DFT results

low quartz (silicon(IV) oxide), complex formed by a carbon atom occupying an oxygen lattice site and the fluorine interstitial by PBE0 (remark: C_O–F_i can rearrange into a lower defect) → transition level above valence band (+1/0) 2.76 eV, transition level above valence band (0/-1) 5.98 eV
C11H16Cl3N5Pd (P-1), chlorine vacancy defect, 2i position, fractional coordinates 0.33, 0.46, 0.28 by DD-RSH-CAM → transition level above valence band (+1/0) 1.96 eV, transition level below conduction band (+1/0) 3.85 eV, transition level above valence band (0/-1) 4.04 eV, transition level below conduction band (0/-1) 1.78 eV
chalcopyrite ZnSiP2 (I-42d), Si vacancy by DFT-HSE06 (remark: further charges may be stable) → transition level above valence band (+2/+1) 0.47 eV, transition level below conduction band (+2/+1) 1.52 eV, transition level above valence band (+1/0) 0.77 eV, transition level below conduction band (+1/0) 1.21 eV, transition level above valence band (0/-3) 1.87 eV, transition level below conduction band (0/-3) 0.12 eV
BPS4 (I222), Si on B's site by DFT-HSE06 → transition level above valence band (+1/0) 2.23 eV, transition level below conduction band (+1/0) 0.86 eV, transition level above valence band (0/-1) 2.26 eV, transition level below conduction band (0/-1) 0.82 eV